First-principles data

1. octalithium plumbate (Li8PbO6) [R-3, rhombohedral], Pb antisite on the Li site, site 6c at 0 0 0.35, in the growth that favours it most: r²SCAN with HSE06 band edges (remark: further charges may be stable) formation energy with Fermi level at valence band top (charge +3) -4.16 eV, formation energy with Fermi level at valence band top (charge +2) -2.15 eV
2. Ga2MgSe2S2 [R-3m, rhombohedral], S vacancy, in the growth that favours it most: r²SCAN+rVV10 with HSE06 band edges (remark: further charges may be stable) formation energy with Fermi level at valence band top (charge +2) -0.68 eV, formation energy with Fermi level at valence band top (charge +1) 0.13 eV, formation energy with Fermi level at valence band top (charge 0) 0.98 eV
3. zinc hexathiohypodiphosphate (Zn2P2S6) [C2/m, monoclinic], Zn vacancy, in the growth that favours it most: r²SCAN+rVV10 with HSE06 band edges formation energy with Fermi level at valence band top (charge 0) 2.11 eV, formation energy with Fermi level at valence band top (charge -2) 2.99 eV
4. Ge8Se7S [P-1, triclinic], S antisite on the Ge site, site 2i at 0.35 0.46 0.12, in the growth that favours it most: r²SCAN+rVV10 with HSE06 band edges (remark: further charges may be stable) formation energy with Fermi level at valence band top (charge +2) 2.42 eV, formation energy with Fermi level at valence band top (charge +1) 2.23 eV, formation energy with Fermi level at valence band top (charge 0) 2.09 eV, formation energy with Fermi level at valence band top (charge -2) 3.42 eV
5. SbAsTeSe2 [R3m], As on Sb's site, in the growth that favours it most: r²SCAN+rVV10 with HSE06 band edges formation energy with Fermi level at valence band top (charge 0) 0.10 eV
6. SrCa5S6 (strontium calcium sulfide) [C2/m, monoclinic], Sr antisite on the Ca site, site 4g at 0 0.33 0, in the growth that favours it most: r²SCAN with HSE06 band edges formation energy with Fermi level at valence band top (charge 0) 0.09 eV
7. 6H-rubidium magnesium trifluoride, Al incorporated on the Mg sublattice, site 4f at 1/3 2/3 0.65, in the growth that favours it most: r²SCAN with HSE06 band edges (remark: further charges may be stable) formation energy with Fermi level at valence band top (charge +1) -6.06 eV, formation energy with Fermi level at valence band top (charge -1) 11.78 eV
8. RuMo2Se4 (ruthenium molybdenum selenide) [P-1, triclinic], Ru vacancy, in the growth that favours it most: r²SCAN with HSE06 band edges (remark: further charges may be stable) formation energy with Fermi level at valence band top (charge 0) 2.91 eV, formation energy with Fermi level at valence band top (charge -1) 3.08 eV, formation energy with Fermi level at valence band top (charge -2) 3.87 eV
9. α-gallium monotelluride, Ga vacancy, site 4i at 0.26 0 0.7, in the growth that favours it most: r²SCAN+rVV10 with HSE06 band edges formation energy with Fermi level at valence band top (charge +1) 1.93 eV, formation energy with Fermi level at valence band top (charge -1) 1.70 eV, formation energy with Fermi level at valence band top (charge -2) 2.96 eV, formation energy with Fermi level at valence band top (charge -3) 4.33 eV
10. beta-zirconium nitride bromide, Al incorporated on the Zr sublattice, in the growth that favours it most: r²SCAN+rVV10 with HSE06 band edges (remark: further charges may be stable) formation energy with Fermi level at valence band top (charge +2) 2.24 eV, formation energy with Fermi level at valence band top (charge -1) 3.43 eV
11. HgCdTe2 (mercury cadmium telluride) [P3m1, trigonal], La incorporated on the Hg sublattice, in the growth that favours it most: r²SCAN+rVV10 with HSE06 band edges formation energy with Fermi level at valence band top (charge +1) 0.89 eV, formation energy with Fermi level at valence band top (charge 0) 1.50 eV
12. KScO2 (potassium scandium oxide) [R-3m, rhombohedral], Mg incorporated on the Sc sublattice, in the growth that favours it most: r²SCAN with HSE06 band edges (remark: further charges may be stable) formation energy with Fermi level at valence band top (charge +1) 1.25 eV, formation energy with Fermi level at valence band top (charge 0) 1.17 eV, formation energy with Fermi level at valence band top (charge -1) 2.22 eV
13. BaPt2S3 (barium platinum sulfide) [P41212, tetragonal], S interstitial, in the growth that favours it most: r²SCAN with HSE06 band edges (remark: further charges may be stable) formation energy with Fermi level at valence band top (charge 0) 1.25 eV, formation energy with Fermi level at valence band top (charge -1) 3.56 eV, formation energy with Fermi level at valence band top (charge -2) 5.48 eV
14. K5Na3Mo4O16 [P1], Mg on Na's site, site 1a at 0.7 0.36 0.08, in the growth that favours it most: r²SCAN with HSE06 band edges (remark: further charges may be stable) formation energy with Fermi level at valence band top (charge +1) -3.51 eV, formation energy with Fermi level at valence band top (charge 0) 0.61 eV, formation energy with Fermi level at valence band top (charge -1) 7.37 eV
15. Cu2MgO4 (copper magnesium oxide) [I41/a, tetragonal], Mg antisite on the Cu site, in equilibrium with the phases into which the crystal would decompose: r²SCAN with HSE06 band edges formation energy with Fermi level at valence band top (charge -1) 3.61 eV
16. BaCaGa4O8 (barium calcium gallium oxide) [Imm2, orthorhombic], O vacancy, site 4d at 0 0.33 0.08, in the growth that favours it most: r²SCAN with HSE06 band edges (remark: further charges may be stable) formation energy with Fermi level at valence band top (charge +2) -4.67 eV, formation energy with Fermi level at valence band top (charge +1) -1.60 eV, formation energy with Fermi level at valence band top (charge 0) 0.51 eV
17. Zn4P6N12S [I-43m, cubic], C incorporated on the N sublattice, in equilibrium with the phases into which the crystal would decompose: r²SCAN with HSE06 band edges formation energy with Fermi level at valence band top (charge +1) 1.81 eV, formation energy with Fermi level at valence band top (charge 0) 2.34 eV, formation energy with Fermi level at valence band top (charge -1) 4.85 eV
18. hafnium(IV) sulfide (HfS2) [R-3m, rhombohedral], Al incorporated on the Hf sublattice, in the growth that favours it most: r²SCAN+rVV10 with HSE06 band edges formation energy with Fermi level at valence band top (charge +1) 1.51 eV, formation energy with Fermi level at valence band top (charge 0) 1.62 eV, formation energy with Fermi level at valence band top (charge -1) 1.81 eV
19. SrSnP2O8 [C2/c, monoclinic], O vacancy, site 8f at 0.05 0.28 0.1, in the growth that favours it most: r²SCAN with HSE06 band edges (remark: further charges may be stable) formation energy with Fermi level at valence band top (charge +2) -4.21 eV, formation energy with Fermi level at valence band top (charge +1) -0.88 eV, formation energy with Fermi level at valence band top (charge 0) 1.56 eV
20. barium zinc fluoride (BaZnF4) [Cmc21, orthorhombic], F interstitial, in the growth that favours it most: r²SCAN with HSE06 band edges formation energy with Fermi level at valence band top (charge 0) 1.63 eV, formation energy with Fermi level at valence band top (charge -1) 3.07 eV
21. zincblende gallium mononitride [F-43m, cubic], N interstitial, in the growth that favours it most: r²SCAN with HSE06 band edges formation energy with Fermi level at valence band top (charge +3) 4.08 eV, formation energy with Fermi level at valence band top (charge +2) 3.74 eV, formation energy with Fermi level at valence band top (charge +1) 4.09 eV, formation energy with Fermi level at valence band top (charge 0) 6.44 eV, formation energy with Fermi level at valence band top (charge -1) 9.01 eV
22. rhombohedral indium(II) selenide, As incorporated on the Se sublattice, site 3a at 0 0 0.28, in the growth that favours it most: r²SCAN+rVV10 with HSE06 band edges formation energy with Fermi level at valence band top (charge 0) 1.32 eV, formation energy with Fermi level at valence band top (charge -1) 1.37 eV
23. Ca2Zr3O8 (calcium zirconium oxide) [C2/m, monoclinic], Ce incorporated on the Ca sublattice, in the growth that favours it most: r²SCAN with HSE06 band edges (remark: further charges may be stable) formation energy with Fermi level at valence band top (charge +2) -7.21 eV, formation energy with Fermi level at valence band top (charge +1) -4.40 eV, formation energy with Fermi level at valence band top (charge 0) 0.81 eV
24. Ca4Si2O7F2 [P21/c, monoclinic], F antisite on the O site, site 4e at 0.3 0.54 0.84, in the growth that favours it most: r²SCAN with HSE06 band edges formation energy with Fermi level at valence band top (charge +1) -3.12 eV, formation energy with Fermi level at valence band top (charge 0) 2.51 eV, formation energy with Fermi level at valence band top (charge -1) 6.92 eV